Calculated properties

RhThH5 in P-6m2, no. 187 | r²SCAN | conventional cell volume 60.13 Å³ | number of formula units Z 1 | volume per atom 8.590 Å³
MnZn3 in P63/mmc | GGA-PBEsol | unit-cell volume (8 atoms) 106.0 Å³ | volume per atom 13.25 Å³
Ag2Cu2Al in Immm | EAM (force field) | unit cell volume (Z = 2) 152.1 Å³
BaSrF2Cl2 in Imma | LDA | unit cell volume (24 atoms) 486.5 Å³ | volume per atom 20.27 Å³
Ni2PrSi2 in I4/mmm, no. 139 | PET-OMat-S (machine-learned potential) | cell volume V (10 atoms) 159.5 Å³
HfZr3O8 in Pmm2, no. 25 | r²SCAN | unit-cell volume 134.6 Å³ | number of formula units Z 1
FePt2Co in P4/mmm, no. 123 | PET-OMat-S (machine-learned potential) | unit cell volume (Z = 1) 54.91 Å³ | volume per atom 13.73 Å³
L10 AuPd | GGA-PBEsol | volume of the conventional unit cell (2 atoms) 31.77 Å³ | volume per atom 15.89 Å³
Mo4S3SeTe4 in P3m1, no. 156 | rev-vdW-DF2 | volume of the unit cell (12 atoms) 259.6 Å³ | volume per atom 21.64 Å³
Hg4Se3Te in R3m, no. 160 | GGA-PBEsol | unit-cell volume (hexagonal axes) 725.1 Å³ | number of atoms in the cell 24
TiCu2Ga in Fm-3m | r²SCAN | volume of the conventional unit cell (Z = 4) 212.0 Å³
InAl2Sb3 in P3m1 | PET-OMAD-S (machine-learned potential) | cell volume V (Z = 1) 185.0 Å³ | volume per atom 30.84 Å³